compound & space group & system & functional & result \\
\hline
YPd$_{4}$Ag & F$\bar{4}$3m & - & HISS & frequency of the lowest Γ-point optical mode (negative values denote imaginary frequencies) 37.03 cm-1 \\
Au$_{2}$HgSiS$_{3}$Se & Cm & - & HSE06 & frequency of the lowest Γ-point optical mode (negative values denote imaginary frequencies) 17.57 cm-1 \\
CsSrI$_{3}$ & Cmcm & - & PBEsol & frequency of the lowest Γ-point optical mode (negative values denote imaginary frequencies) 25.55 cm-1; ⟨ε$_{∞}$⟩ 3.506; static refractive index n(0) averaged over directions 1.872 \\
Cu$_{2}$HgPbS$_{4}$ & I$\bar{4}$2m & - & HSEsol & frequency of the lowest Γ-point optical mode (negative values denote imaginary frequencies) 47.56 cm-1 \\
SrH$_{2}$CaO$_{2}$BrCl & Cm & - & PBEsol & frequency of the lowest Γ-point optical mode (negative values denote imaginary frequencies) 68.28 cm-1; ⟨ε$_{∞}$⟩ 3.018; static refractive index n(0) averaged over directions 1.737 \\
Zr$_{4}$N$_{3}$ & R$\bar{3}$m & - & PET-MAD-S 1.6 (machine-learned potential) & frequency of the lowest Γ-point optical mode (negative values denote imaginary frequencies) 96.37 cm-1 \\
Ba$_{2}$AuP & R$\bar{3}$m & - & PBEsol & frequency of the lowest Γ-point optical mode (negative values denote imaginary frequencies) 57.21 cm-1 \\
Sc3YO & Pm-3m & at 0.5 GPa & r²SCAN & frequency of the lowest Γ-point optical mode (negative values denote imaginary frequencies) 171.9 cm-1 \\
RaCaSe2 & R-3m & on the lattice of RaPbSe2 & r²SCAN & frequency of the lowest Γ-point optical mode (negative values denote imaginary frequencies) 73.84 cm-1; ⟨ε$_{∞}$⟩ 4.857; static refractive index n(0) averaged over directions 2.204; birefringence (n$_{e}$ − n$_{o}$) 0.017 \\
PtRhB$_{2}$ & I$\bar{4}$m2 & at 3 GPa & PET-MAD-S 1.6 (machine-learned potential) & frequency of the lowest Γ-point optical mode (negative values denote imaginary frequencies) 130.7 cm-1 \\
Ba$_{2}$MnO$_{3}$ & Immm & on the lattice of Sr2MnO3 & HSE06 & frequency of the lowest Γ-point optical mode (negative values denote imaginary frequencies) 106.6 cm-1 \\
Cd$_{2}$Zn$_{2}$Se$_{3}$Te & C2 & - & PBEsol & frequency of the lowest Γ-point optical mode (negative values denote imaginary frequencies) 46.36 cm-1 \\
ZrTi$_{2}$AlIn$_{2}$ & I4/mmm & - & PBEsol & frequency of the lowest Γ-point optical mode (negative values denote imaginary frequencies) 78.86 cm-1 \\
Sr$_{2}$MnO$_{2}$Cl$_{2}$ & I4/mmm & -1.6% uniaxial strain along [001] & r²SCAN & frequency of the lowest Γ-point optical mode (negative values denote imaginary frequencies) 88.86 cm-1 \\
LaAg5 & F-43m & - & PBEsol & frequency of the lowest Γ-point optical mode (negative values denote imaginary frequencies) 56.51 cm-1; dimensionless electron–phonon coupling λ$_{el}$-ph 0.267; electronic mean free path ℓ at 300 K 8.593 nm \\
BaSrTe$_{2}$ & R$\bar{3}$m & -1.5% uniaxial strain along [11-20] & SG4 & frequency of the lowest Γ-point optical mode (negative values denote imaginary frequencies) 81.16 cm-1 \\
WRu2Zn & Fm-3m & at 2.5 GPa & PET-OMat-S (machine-learned potential) & frequency of the lowest Γ-point optical mode (negative values denote imaginary frequencies) 131.8 cm-1 \\
Ti4Ga5Sn & P4/m & - & PBEsol & frequency of the lowest Γ-point optical mode (negative values denote imaginary frequencies) 115.3 cm-1 \\
Ni2SiO4 & Fd-3m & -1.6% biaxial strain in the (110) plane & SevenNet-0 (machine-learned potential) & frequency of the lowest Γ-point optical mode (negative values denote imaginary frequencies) 119.1 cm-1 \\
D03-ordered Fe$_{3}$Al & - & +3.6% biaxial strain in the (111) plane, other dimensions held & HSE06 & frequency of the lowest Γ-point optical mode (negative values denote imaginary frequencies) 172.3 cm-1 \\
ε-InSe & P$\bar{6}$m2 & +2.4% uniaxial strain along [0001], other dimensions held & r2SCAN+D3(BJ) & frequency of the lowest Γ-point optical mode (negative values denote imaginary frequencies) 13.93 cm-1 \\
Cu$_{2}$InCoSe$_{4}$ & I$\bar{4}$2m & - & r²SCAN & frequency of the lowest Γ-point optical mode (negative values denote imaginary frequencies) 66.24 cm-1 \\
Cu$_{2}$ZnSnSe$_{3}$Te & Cm & -1.2% biaxial strain in the (001) plane & PET-MAD-S 1.6 (machine-learned potential) & frequency of the lowest Γ-point optical mode (negative values denote imaginary frequencies) 58.17 cm-1 \\
Mg4NiGa & I422 & - & PET-OMat-S (machine-learned potential) & frequency of the lowest Γ-point optical mode (negative values denote imaginary frequencies) 119.8 cm-1 \\
Sc$_{2}$NiAg & P4/mmm & - & PBEsol & frequency of the lowest Γ-point optical mode (negative values denote imaginary frequencies) 105.8 cm-1; ρ$_{ph}$(300 K) in the ab plane 19.53 uOhm cm; phonon-limited resistivity along the c axis at 300 K 21.31 uOhm cm; dimensionless electron–phonon coupling λ$_{el}$-ph 0.450; electronic mean free path ℓ at 300 K 4.717 nm \\
Al2BP2As & P3m1 & - & r²SCAN & frequency of the lowest Γ-point optical mode (negative values denote imaginary frequencies) 97.22 cm-1; average lattice thermal conductivity at 300 K 47.87 W m-1 K-1; lattice thermal conductivity perpendicular to the c axis at 300 K 51.74 W m-1 K-1; lattice thermal conductivity in the c direction at 300 K 40.14 W m-1 K-1; direction-averaged lattice contribution to the thermal conductivity at 300 K with every element isotopically pure 48.22 W m-1 K-1 \\
CsKGeCl$_{6}$ & F$\bar{4}$3m & - & PET-OMat-S (machine-learned potential) & frequency of the lowest Γ-point optical mode (negative values denote imaginary frequencies) 27.11 cm-1 \\
Cd$_{2}$HgZnTe$_{4}$ & P3m1 & +2.25% shear strain between [0001] and [11-20] & PET-OMAD-S (machine-learned potential) & frequency of the lowest Γ-point optical mode (negative values denote imaginary frequencies) 19.13 cm-1 \\
Mo$_{2}$Si & P$\bar{3}$1m & - & r²SCAN & frequency of the lowest Γ-point optical mode (negative values denote imaginary frequencies) 11.95 cm-1 \\
I6K2LaRb & R3 & - & MACE-MPA-0 (machine-learned potential) & frequency of the lowest Γ-point optical mode (negative values denote imaginary frequencies) 21.54 cm-1 \\
TiIrGe & P$\bar{6}$m2 & +1.5% uniaxial strain along [0001], other dimensions held & PET-OMat-S (machine-learned potential) & frequency of the lowest Γ-point optical mode (negative values denote imaginary frequencies) 103.6 cm-1 \\
Ti$_{6}$Al$_{3}$C$_{2}$N & Cm & -1.2% biaxial strain in the (010) plane & r²SCAN & frequency of the lowest Γ-point optical mode (negative values denote imaginary frequencies) 178.5 cm-1 \\